DFT results

FePd6In (space group P4/mmm) / DFT (r2SCAN) / distance between the nearest iron and palladium atoms 2.71 Å / shortest Pd–Pd bond length 2.71 Å / distance between the nearest palladium and indium atoms 2.79 Å
Ca5CrN5 (space group C2/m) / r²SCAN+rVV10 / magnetization M 0.00 μB per atom
Ca2MgTeO6 (space group C2/m) / MACE-MPA-0+D3(BJ) (machine-learned potential) / ΔH_f -2.59 eV/atom
Ag2SiP2 (space group I-42d) / DFT (r2SCAN) / Fröhlich coupling constant α for electrons 0.088 / stabilisation energy of the electron polaron 3.5 meV / polaron-renormalized electron effective mass 0.19 m_0 / hole polaron coupling constant (Froehlich alpha) 0.102 / hole polaron binding energy 4.0 meV / hole-polaron mass m_pol 0.26 m_0